First-principles data

- Cu2SnTe3 in Imm2, partner: sapphire(0001), face: (0 1 0): r2SCAN W_adh with a sapphire (0001) substrate from r²SCAN 0.19 J/m2